Simulation summary

crystal & space group & functional & remark & result \\
\hline
Ca$_{2}$LaGa$_{3}$HfSi$_{2}$O$_{14}$ & C2 & hybrid DFT (HSE06) & - & volume of the unit cell (Z = 2) 587.0 Å³; volume per atom 12.76 Å³ \\
intermetallic Ti$_{5}$Cu$_{3}$ & P$\bar{4}$m2 & EAM (force field) & doubtful: it relaxed to a cell whose proportions differ from the given one's by over 8% & volume of the unit cell (Z = 1) 126.0 Å³ \\
intermetallic CoMn & R$\bar{3}$m & MEAM (force field) & - & volume of the unit cell (hexagonal axes, 12 atoms) 139.7 Å³ \\
Sb$_{5}$O$_{7}$I & P2$_{1}$/c & DFT (PBEsol) & it relaxed far from the starting structure & volume of the unit cell (52 atoms) 970.3 Å³; volume per atom 18.66 Å³ \\
Se$_{2}$S & P1 & r2SCAN+rVV10 & - & volume of the unit cell 171.1 Å³; number of atoms in the cell 6 \\
magnesium zirconium oxide (MgZrO$_{3}$) & R3c & DFT (PBEsol) & - & volume of the unit cell (hexagonal axes, 30 atoms) 343.0 Å³ \\
CdHg3Zn2S6 & P3m1 & DFT (PBE) & - & volume of the unit cell 293.7 Å³; number of atoms in the cell 12 \\
BaSr2CaCu & P4/mmm & DFT (r2SCAN) & - & volume of the unit cell 235.7 Å³; number of formula units Z 1 \\